According to PBE0@PBE, BGaAl₂N₄ (space group I4̄) has a theoretical smallest direct gap of 4.978 eV.
According to LDA+U, Cu2ZnSnS4 (space group I-42m) has a theoretical smallest direct gap of 0.566 eV.